Calculations on ScSbSe2Te in R3m with PBE+D3(BJ) yield a volume of the conventional unit cell (hexagonal axes) of 398.8 Å³ and a number of atoms in the cell of 15.
With rev-vdW-DF2, we obtain for AuGaSSe in P3m1 a volume of the conventional unit cell of 88.74 Å³ and a number of formula units Z of 1.
With DFT (r2SCAN), we obtain for HfMo3C2N2 in P-3m1, #164 a volume of the conventional unit cell (Z = 1) of 85.76 Å³.
With PET-OMat-S (machine-learned potential), we obtain for PdPt2Ni2 intermetallic in Imm2, #44 a volume of the conventional unit cell of 138.0 Å³ and a number of atoms in the cell of 10.
With vdW-DF-cx, we obtain for TlLiOS in P4/nmm, #129 a volume of the conventional unit cell (Z = 2) of 131.2 Å³.
Calculations on tantalum oxide (TaO4) in P4/mcc, #124 with MACE-MPA-0 (machine-learned potential) yield a volume of the conventional unit cell of 113.1 Å³ and a number of atoms in the cell of 10.
With DFT (r2SCAN), we obtain for scandium technetium hydride (Sc2TcH6) in Fm-3m, #225 a volume of the conventional unit cell of 302.8 Å³ and a number of atoms in the cell of 36.
With LAK, we obtain for chromium(III) chloride (CrCl3) in C2/m, #12 a volume of the conventional unit cell of 370.4 Å³ and a number of atoms in the cell of 16.
Calculations on praseodymium magnesium palladium oxide (Pr2MgPdO6) in P21/c, #14 with DFT (r2SCAN) yield a volume of the conventional unit cell (Z = 2) of 243.4 Å³.
With MACE-MPA-0 (machine-learned potential), we obtain for BaYPt4 intermetallic in F-43m, #216 a volume of the conventional unit cell (Z = 4) of 490.1 Å³ and a volume per atom of 20.42 Å³.
Calculations on thorium palladium silicide (ThPd2Si2) in I4/mmm, #139 with AM05 yield a volume of the conventional unit cell (Z = 2) of 173.7 Å³.
With r2SCAN+rVV10, we obtain for barium zirconium oxide (Ba2Zr7O16) in R-3, #148 a volume of the conventional unit cell (hexagonal axes, Z = 3) of 981.8 Å³ and a volume per atom of 13.09 Å³.